First-principles data

MgCdS2 [No. 156], +2% biaxial strain in the (10-10) plane by MS1 -> reciprocal of the direction-averaged inverse hole effective mass 0.596 m₀, ΔE vs. the undeformed cell 4.887 meV atom⁻¹, avg. in-plane stress (+ = tension) 1.749 GPa
Tl2MnGeBr6 [No. 148] by r²SCAN+U+rVV10 -> occupation n_6s per Tl atom 2.0, mean energy of the filled thallium 6s states measured from the valence band edge -4.03 eV, occupation n_6p per Tl atom 0.7, occupation n_3d per Mn atom 5.2, mean energy of the filled manganese 3d states measured from the valence band edge -3.72 eV, occupation n_4s per Ge atom 1.9
V2Ni9Sn [No. 123] by r2SCAN meta-GGA -> total magnetic moment per atom 0.13 μB per atom
K3DyAs2S8 [No. 15], hydrogen interstitial by the study of a defect (r²SCAN+rVV10, against HSE06's band edges) -> mid-gap defect formation energy in the most favourable chemical-potential limit 1.12 eV
Ba2MgAl [No. 63] by r2SCAN meta-GGA -> barium site moment 0.07 μ_B, aluminum site moment -0.03 μ_B
LiNbO3-type MgTiO3 [No. 161], at 600 K by r2SCAN meta-GGA -> a-axis phonon thermal conductivity κph 6.2 W/m-K, phonon thermal conductivity along b 6.2 W/m-K, κ_lat (c axis) 5.8 W/m-K
monoclinic ZrO2 [P21/c], Ga on Zr's site next to interstitial F by HSE06 hybrid DFT (remark: Ga_Zr–F_i(+1) can rearrange into a lower defect; a lower state of Ga_Zr–F_i(+1) may be missing; shallow levels aren't counted) -> most positive stable charge state 1 e
LaIr2As2 [No. 129] by r2SCAN meta-GGA -> resistivity–mean free path product along the worst axis 30.5 ×10⁻¹⁶ Ω m²
LaSc2N3 [C2/m] by r2SCAN meta-GGA -> total magnetic moment per atom 0.00 μB per atom
2D heterostructure CdPSe3/WS2 by r²SCAN+rVV10 -> interlayer binding energy 15.11 meV/Å^2, interface spacing 3.501 Å, interface dipole energy -0.046 eV
CoFeCl4 [No. 112] by r²SCAN+U+rVV10 -> electron density-of-states effective mass 4.9 m₀, NC (300 K) 2.7e+20 per cm³, energy distance to the next-lowest conduction band with the same spin orientation 0.00 eV, spin splitting between the conduction band edges 0.27 eV, hole mass 5.5 m₀, mh* (DOS) 5.6 m₀
CuAlTeS [No. 9] by HSE06 hybrid DFT -> theoretical minimum vertical gap between the valence and conduction bands 2.49 eV, theoretical band gap with SOC 2.43 eV, theoretical direct gap Eg,dir with spin-orbit coupling included 2.43 eV
Tl4Si5O12 [C2/c] by HSE06 hybrid DFT -> theoretical minimum vertical gap between the valence and conduction bands 4.16 eV, theoretical band gap with SOC 4.01 eV, theoretical direct gap Eg,dir with spin-orbit coupling included 4.03 eV
Fr2Mg3F8 [No. 12] by r²SCAN shifted to the HSE06 gap with spin–orbit coupling -> zero-frequency electronic refractive index 1.47, optical dielectric constant 2.15, refractive index at 589 nm 1.47, optical birefringence (λ → ∞) 0.018, double refraction for 589 nm light 0.019, Vd 82
RuAsTe [No. 14], at 600 K by r2SCAN meta-GGA -> ω at 50% κph accumulation 80 cm-1, ω at 90% κph accumulation 163 cm-1
SrTi3O7 [P21/m], +1% uniaxial strain along [100] by MACE-MPA-0 (machine-learned potential) -> ΔE vs. the undeformed cell 0.386 meV atom⁻¹, uniaxial stress (tension positive) 0.966 GPa